Computed values

At the r²SCAN level, orthorhombic Ca<sub>5</sub>In<sub>2</sub>P<sub>6</sub> (space group Pbam) shows a bulk modulus of 58 GPa. According to r²SCAN, Y7AsP5 (space group Cmcm) has a cohesive energy of 5.46 eV/atom and a density of 4.55 g/cm³. At the r²SCAN level, monoclinic BiRuO<sub>4</sub> (space group C2/c) shows a rms displacement at 298 K (Bi, a) of 0.097 Å, a rms displacement at 298 K (Bi, b) of 0.069 Å, a rms displacement at 298 K (Bi, c) of 0.083 Å, a rms displacement at 298 K (Ru, a) of 0.058 Å, a rms displacement at 298 K (Ru, b) of 0.058 Å and a rms displacement at 298 K (Ru, c) of 0.055 Å. When Ba2PCl (R-3m) is measured, the density is 4.01 g/cm³ (anti-α-NaFeO2 type). According to r2SCAN+rVV10, rhombohedral Ba<sub>2</sub>PCl (space group R-3m) has an energy above hull of 0.0 meV/atom, a cohesive energy of 4.32 eV/atom and a density of 4.07 g/cm³. At the r²SCAN level, orthorhombic calcium magnesium oxide (space group Pmmn) (T = 300 K) shows a lattice thermal conductivity (a) of 7.7 W/(m K), a lattice thermal conductivity (b) of 5.5 W/(m K) and a lattice thermal conductivity (c) of 5.0 W/(m K). At the r²SCAN level, monoclinic MgGa<sub>2</sub>GeO<sub>6</sub> (space group C2/c) shows a volume of 11 Å³ per atom. At the r²SCAN level, rhombohedral Rb<sub>2</sub>Cu<sub>3</sub>ZnF<sub>12</sub> (space group R-3m) shows a states at the Fermi level of 0.24 per eV per atom. At the r2SCAN+SOC level, trigonal WMo<sub>2</sub>Te<sub>2</sub>Se<sub>4</sub> (space group P3m1) (remark: The undoped crystal's own electrons and holes change the coefficient by 10 μV/K or more up to 10¹⁹ per cm³ at 600 K and up to 10²⁰ at 900 K, and the second set's often at heavier doping and lower temperature too. Those values, of which some even have their sign reversed, hang on the gap, and on giving electrons and holes the same relaxation time. r2SCAN usually makes a gap too narrow. HSE06 gives these bands a gap of 0.69 eV) shows a undoped Seebeck coefficient (300 K) of -244 μV/K, a undoped Seebeck coefficient (600 K) of -162 μV/K and a undoped Seebeck coefficient (900 K) of -143 μV/K. Experimentally, unstrained HgTe (zincblende, F-43m) has a band gap of 0.0 eV (298 K, zero-gap, direct). According to TASK, trigonal mercury telluride (space group P3<sub>2</sub>21) (sheared by +2.4% between the [11-20] and [0001] axes) has a theoretical smallest direct gap of 1.452 eV. At the r²SCAN level, Nb3CoB7 (space group Cmcm) shows an elastic constant (C44) of 188 GPa, an elastic constant (C55) of 201 GPa and an elastic constant (C66) of 181 GPa. At the r2SCAN+rVV10 level, Ho2GeI2 (space group R-3m) (remark: 4f levels left out) shows an energy above hull of 0.0 meV/atom, a density of 6.87 g/cm³ and a formation energy with spin-orbit coupling of -1.414 eV/atom. At the r²SCAN level, monoclinic TlMgAlI<sub>2</sub>Br<sub>4</sub> (space group C2) shows a density of 4.465 g/cm³, a mean distance to the nearest neighbour of 2.679 Å, a lattice constant a of 7.048 Å, a lattice constant b of 11.74 Å, a lattice constant c of 7.481 Å and a β of the conventional cell of 94.68 °. At the r2SCAN+rVV10 level, monoclinic Ra<sub>2</sub>VSe<sub>4</sub> (space group P2<sub>1</sub>/m) shows a mean Bader basin volume (Ra) of 31.6 Å³, a mean Bader basin volume (V) of 11.2 Å³ and a mean Bader basin volume (Se) of 36.8 Å³. At the HSE06 level, an orthorhombic BaNiPdO<sub>4</sub>(110) slab (space group Imma) (terminated by a half layer of Ba over 2 O, from the bulk band edges) shows a surface ionization energy of 4.0 eV. According to BLYP, inverse spinel cobalt ferrite (space group Imma) (remark: in the model cell's axes, which needn't be the real crystal's) has an elastic constant C11 of 251 GPa, an elastic constant C12 of 110 GPa, an elastic constant C13 of 126 GPa, an elastic constant C33 of 230 GPa, an elastic constant C44 of 68.3 GPa and an elastic constant C66 of 43.5 GPa. According to GGA-PBEsol, CrAl4 (space group I4/m) (no spin) has a lattice constant a of 6.454 Å, a lattice constant c of 3.417 Å, a density of 3.731 g/cm³ and a mean distance to the nearest neighbour of 2.612 Å.